HSE06+D3(BJ) run on Nb2Hf2S7Te in Pm, no. 6 finished: unit cell volume = 246.2 Å³, number of formula units Z = 1
r2SCAN meta-GGA run on margarite-2M1 (CaAl4Si2O10(OH)2) finished: unit cell volume = 859.3 Å³, number of atoms in the cell = 84
r2SCAN meta-GGA run on TaCoSi in P2_1/m, no. 11 finished: unit cell volume (18 atoms) = 235.4 Å³
HSE06 hybrid DFT run on CuP2 in P2_1/c, no. 14 finished: unit cell volume (12 atoms) = 200.0 Å³